Computed values

Crystal, Symmetry, Method, Conventional cell volume (hexagonal axes) [Å³], Number of formula units Z
HfN4Ti2Zr, R-3m, PET-MAD-S 1.6 (machine-learned potential), 257.6, 3